Computed values

compound & symmetry & system & method & remark & result \\
\hline
Sc$_{2}$CF$_{2}$ & R-3m & free-standing 2D crystal, 1 layer & HSE06+D3 & - & cleavage energy 0.26 J/m² \\
C$_{2}$H$_{4}$O & P2$_{1}$/c & - & r²SCAN+rVV10 & - & calculated band gap 6.03 eV \\
Zn$_{2}$Al & I4/mmm & - & DFT (r2SCAN) & - & permittivity at 633 nm (ε1) -23; permittivity at 633 nm (ε2) 13 \\
SrIrSn & C2/m & - & DFT (r2SCAN) & - & plasma frequency 2.88 eV; rms Fermi velocity 4.99 ×10⁵ m/s; resistivity times mean free path 30.9 ×10⁻¹⁶ Ω m²; lowest plasma frequency 1.17 eV; highest plasma frequency 4.47 eV; resistivity times mean free path along best axis 13.5 ×10⁻¹⁶ Ω m² \\
BaIn2O2 & I41/amd & - & DFT (r2SCAN) & - & density 5.627 g/cm³; mean distance to the nearest neighbour 2.235 Å; lattice constant a 6.768 Å; lattice constant c 10.28 Å; mean distance from the In site to its 2 nearest neighbours 2.168 Å \\
Cs3RbK2Bi2 & P3m1 & - & r²SCAN+rVV10 & - & electron density of states mass 0.15 m_e; effective density of conduction states at 300 K 1.5e+18 per cm³; distance to the next conduction band 1.82 eV; hole mass 2.2 m_e; hole density of states mass 4.7 m_e; effective density of valence states at 300 K 2.5e+20 per cm³ \\
Ba2YbInSe5 & Cmc21 & - & r²SCAN+rVV10 & - & band centre from the Fermi level (filled shells, In 5s) -5.92 eV; electrons per atom (filled shells, In 5p) 1.6; electrons per atom (filled shells, Se 4p) 4.9; band centre from the Fermi level (filled shells, Se 4p) -1.60 eV \\
SrNiIn$_{2}$ & Cmcm & - & DFT (r2SCAN) & - & permittivity at 633 nm (ε1) -8.9; permittivity at 633 nm (ε2) 14 \\
Nb$_{5}$Ag & Cmmm & - & DFT (r2SCAN) & - & calculated band gap 0.00 eV \\
Mg5NiPd2In2 & P4/mbm & - & DFT (r2SCAN) & - & unscreened plasma energy of free electrons 5.42 eV; lowest plasmon 10.24 eV; plasmonic quality −ε1/ε2 at 633 nm 1.1; sunlight absorbed by an opaque piece 22 %; daylight through a 10 nm film 24 %; width of hyperbolic range 0.00 eV \\
ScZrNi$_{2}$Al$_{4}$ & Amm2 & - & DFT (r2SCAN) & - & field gradient Vzz (Sc) -2.59 ×10²¹ V/m²; field gradient's asymmetry (Sc) 0.55; quadrupole coupling size (Sc) 13.8 MHz; highest NQR line (Sc) 2.86 MHz; field gradient Vzz (Zr) -6.93 ×10²¹ V/m²; field gradient's asymmetry (Zr) 0.64 \\
Ge$_{3}$SiO$_{8}$ & P3$_{2}$21 & - & DFT (r2SCAN) & - & isochoric specific heat at 298 K 0.535 J/(g K) \\
V$_{7}$Ir & Im-3m & - & hybrid DFT (HSE06) & without LO-TO splitting & top optical phonon 314 cm⁻¹ \\
Al(100) grown on RbCl(100) & - & - & r²SCAN+rVV10 & this method failed a lab check: work of separation & work of separation 0.224 J/m² \\
TiCo$_{2}$Sn$_{2}$ & Pmmn & - & DFT (r2SCAN) & - & calculated band gap with spin-orbit coupling 0.00 eV \\
TiVTc$_{4}$(110) surface & P4/mmm & - & DFT-PBEsol & - & work function 4.64 eV \\